Calculated properties

crystal & space group & system & method & remark & result \\
\hline
CeHBrCl & P63mc & - & r²SCAN+rVV10 & - & magnitude of the Br quadrupole coupling constant 16.5 MHz; position of the highest-frequency peak in the bromine NQR spectrum 8.27 MHz; principal component of the electric field gradient at the chlorine site -0.24 ×10²¹ V/m²; electric field gradient asymmetry η at the chlorine nucleus 0.18; magnitude of the Cl quadrupole coupling constant 0.475 MHz; position of the highest-frequency peak in the chlorine NQR spectrum 0.239 MHz \\
Ba6IrPt2 & R-3 & - & DFT (r2SCAN) & - & maximum ρλ over the transport axes 50.3 ×10⁻¹⁶ Ω m² \\
Y6SiS5 & C2/m & - & DFT (r2SCAN) & - & unscreened plasma frequency 4.76 eV; RMS Fermi velocity 7.24 ×10⁵ m/s; λ × ρ$_0$ 16.5 ×10⁻¹⁶ Ω m²; minimum plasma energy ħω_p 4.57 eV; ħω_p (max) 4.95 eV; electrical resistivity times electron mean free path (ρ·λ) for transport along the best axis 15.6 ×10⁻¹⁶ Ω m² \\
PaNaK$_2$O$_4$ & P2/m, no. 10 & - & DFT (r2SCAN) & - & convex hull distance ΔE$_{hull}$ 13 meV per atom; cohesive energy E$_c$ 5.26 eV per atom; crystal density 5.02 g/cm³; DFT+SOC formation energy -2.703 eV per atom \\
hexagonal La2O3 & P-3m1 & Hf on La's site next to Hf on La's site & hybrid DFT (HSE06) & - & pair binding energy for (Hf$_\text{La}$-Hf$_\text{La}$) (q = +2) formed from Hf$_\text{La}$ (q = +1) + Hf$_\text{La}$ (q = +1) (positive means attraction) 0.19 eV \\
CaSi2O5 & P-1 & C on O's site, site 2i at 0.07 0.2 0.39 & r²SCAN with HSE06 band edges & further charges may be stable & no. of unpaired electrons for defect charge +4 0.00; no. of unpaired electrons for defect charge +3 1; no. of unpaired electrons for defect charge +2 0.00; no. of unpaired electrons for defect charge 0 2; no. of unpaired electrons for defect charge -1 1; no. of unpaired electrons for defect charge -2 0.00 \\
Au$_6$Pd$_2$V & C2/m, no. 12 & - & DFT (r2SCAN) & - & elastic modulus c$_{46}$ -0.3 GPa \\
Ti3NbPd12 & P4/mmm & - & DFT (r2SCAN) & - & principal component of the electric field gradient at the niobium site 1.17 ×10²¹ V/m²; electric field gradient asymmetry η at the niobium nucleus 0.00; magnitude of the Nb quadrupole coupling constant 9.02 MHz; position of the highest-frequency peak in the niobium NQR spectrum 1.50 MHz \\
TiLiK$_2$Br$_6$ & P2$_1$/c, no. 14 & - & r²SCAN+U+rVV10 & - & convex hull distance ΔE$_{hull}$ 0.0 meV per atom; crystal density 3.63 g/cm³ \\
ZrTi$_2$PbO$_6$ & Fm-3m, no. 225 & at a pressure of 8 GPa & DFT-PBEsol & - & cell volume per atom 11 Å³ per atom \\
PtNa$_2$Se$_2$ & Cmc2$_1$, no. 36 & - & DFT (r2SCAN) & without LO-TO splitting & ω$_{max}$(Γ) 227 cm-1 \\
Fr$_2$NaCmI$_6$ & Fm-3m, no. 225 & - & r²SCAN+rVV10 & - & Cm magnetic moment 6.80 μ_B \\
Cu$_2$LiGe & Fm-3m, no. 225 & - & DFT (r2SCAN) & - & mean imaginary dielectric constant ε₂ due to interband transitions at wavelengths of 800 to 2500 nm 6.2 \\
NiCuRb$_2$Cl$_6$ & P-3m1, no. 164 & biaxially strained by +2% in the (0001) plane, cell otherwise fixed & MGGAC & - & total magnetic moment per atom 0.3 μ_B/atom \\
(210)-oriented RbBa$_2$N$_{15}$ surface & P2/c, no. 13 & 3 N termination above 2 N, 3 N and RbBa$_2$N$_3$, from the bulk band edges & hybrid DFT (HSE06) & - & surface electron affinity χ 1.4 eV \\
amorphous Fe74Si13B9Zr3Cu1 & - & - & DFT (r2SCAN) & a learned potential made the glass; this method failed its lab check & vibrational thermal conductivity κ$_{vib}$ (300 K) 0.91 W/(m·K) \\
scheelite-type calcium molybdenum oxide & I4$_1$/a, no. 88 & Ca$_\text{Mo}$ & r²SCAN with HSE06 band edges & - & charge-state transition level (4+/3+) referenced to the VBM 0.31 eV; charge-state transition level (4+/3+) under the CBM 4.58 eV; charge-state transition level (3+/2+) referenced to the VBM 1.35 eV; charge-state transition level (3+/2+) under the CBM 3.53 eV; charge-state transition level (2+/+) referenced to the VBM 1.62 eV; charge-state transition level (2+/+) under the CBM 3.26 eV \\
Co$_5$Ti$_3$B$_2$ & P4/mbm, no. 127 & - & DFT (r2SCAN) & - & total magnetic moment per atom 0.0 μ_B/atom \\
Ga$_6$V$_6$Hf & Immm, no. 71 & - & DFT (r2SCAN) & - & magnetization 0.046 T; spin polarization P at the Fermi energy -14 % \\
ThRb$_2$I$_5$Br & I4mm, no. 107 & - & r²SCAN+rVV10 & - & effective hole mass parallel to the ab plane 1.4 m0; effective mass of holes in the c direction 0.83 m0 \\
OsCoKP$_2$ & I-4m2, no. 119 & - & DFT (r2SCAN) & - & σ$_{abs}$/V for a small spherical nanoparticle in water at λ = 400–700 nm 17 μm²/μm³; σ$_{abs}$/V for a small spherical nanoparticle in water at λ = 700–1350 nm 3.8 μm²/μm³ \\
SnAgYSe$_3$ & Cmcm, no. 63 & - & DFT (r2SCAN) & - & convex hull distance ΔE$_{hull}$ 91 meV per atom; cohesive energy E$_c$ 3.99 eV per atom; crystal density 6.13 g/cm³; DFT+SOC formation energy -1.011 eV per atom \\
GaZnScY & F-43m, no. 216 & - & DFT (r2SCAN) & - & unscreened plasma frequency 3.51 eV; RMS Fermi velocity 3.81 ×10⁵ m/s; λ × ρ$_0$ 16.6 ×10⁻¹⁶ Ω m² \\
XA-type CoFe$_2$Si & - & - & DFT-PBEsol & - & min. optical phonon freq. at Γ (imag. as negative) 268.0 cm-1 \\